{"formula": "Ga16W2O24Se3S", "sg": "Cm", "xc": "HSE06 with spin-orbit coupling", "CBM spin splitting (HSE06) [meV]": 204, "energy gap Eg from the HSE06 hybrid functional with spin–orbit interaction [eV]": 1.77, "VBM spin splitting (HSE06) [meV]": 521, "Eg^dir − Eg (HSE06+SOC) [eV]": 0.03, "valley splitting energy at the top of the valence band with the HSE06 hybrid functional [meV]": 521}
{"formula": "Ge2AsTe2", "sg": "R3m", "xc": "HSE06 with spin-orbit coupling", "CBM spin splitting (HSE06) [meV]": 14, "HSE06 k-linear spin-splitting coefficient at the CBM [eV Å]": 0.73, "proportion of Rashba-type spin texture at the CB edge calculated with HSE06 [%]": 60, "uniaxial spin fraction at the CB edge (HSE06) [%]": 85, "overall uniaxial spin fraction at the conduction band minimum in HSE06 [%]": 47, "valley splitting energy at the top of the valence band with the HSE06 hybrid functional [meV]": 0.000}